CaAg2SnS4 (I222, No. 23) | r²SCAN | shear modulus μ 8.3 GPa | Young's modulus 22.9 GPa | transverse contraction ratio 0.38 | density 4.40 g/cc | modulus of hydrostatic compression 27.3 GPa | universal elastic anisotropy (A_U) 5.0